Mn2FeIr2CoAl2 (space group P-4m2, no. 115) by PET-OMat-S (machine-learned potential) -> compression modulus 197 GPa
PaV2Si2C (space group I4/mmm, no. 139) by DFT (r2SCAN) -> compression modulus 152 GPa
intermetallic YAu (space group Cmcm, no. 63) by DFT (r2SCAN) -> compression modulus 90 GPa
GaVSiO5 (space group Pnma, no. 62) by DFT (r2SCAN) -> compression modulus 155 GPa